Simulation summary

Cu2AgSnP7 (P2_1/m), temperature: 600, bands: hse06, carriers: electrons, doping: 19 | AMSET without the carriers' screening of phonons (r2SCAN's bands fitted to HSE06's, with spin-orbit coupling) | Seebeck coefficient calculated with AMSET at 600 K and an electron concentration of 10¹⁹ cm⁻³ -429 uV/K